Within DFT (r2SCAN), Ba3Li2O6Ta [#164] is found to have a colour CIELAB (L*) of 38, a colour CIELAB (a*) of -1, a colour CIELAB (b*) of -4 and a colour CIELAB (C*) of 4. S2SeY2 [#71] (temperature: 600 K) was studied in r2SCAN+rVV10, where its frequency below which heat is carried in 100 nm grains (50%) equals 85 cm-1 and its frequency below which heat is carried in 100 nm grains (90%) equals 181 cm-1.